## CuScZrSe₄ (space group Imma), hole carriers
HSE06 + spin-orbit coupling results
highest power factor over relaxation time (300 K): 4.7 ×10¹⁰ W/(m K² s)
highest power factor over relaxation time (600 K): 15 ×10¹⁰ W/(m K² s)
highest power factor over relaxation time (900 K): 32 ×10¹⁰ W/(m K² s)

## arsenic selenide (space group R3̄m), CB electrons
HSE06 + spin-orbit coupling results
highest power factor over relaxation time (300 K): 19 ×10¹⁰ W/(m K² s)
highest power factor over relaxation time (600 K): 57 ×10¹⁰ W/(m K² s)
highest power factor over relaxation time (900 K): 98 ×10¹⁰ W/(m K² s)

## ilmenite-type lithium metaarsenate, hole carriers
r2SCAN + spin-orbit coupling results
highest power factor over relaxation time (300 K): 25 ×10¹⁰ W/(m K² s)
highest power factor over relaxation time (600 K): 31 ×10¹⁰ W/(m K² s)
highest power factor over relaxation time (900 K): 30 ×10¹⁰ W/(m K² s)

## Zn₂InTaN₄ (space group Pmn2₁), CB electrons
r2SCAN + spin-orbit coupling results
highest power factor over relaxation time (300 K): 3.1 ×10¹⁰ W/(m K² s)
highest power factor over relaxation time (600 K): 8.8 ×10¹⁰ W/(m K² s)
highest power factor over relaxation time (900 K): 16 ×10¹⁰ W/(m K² s)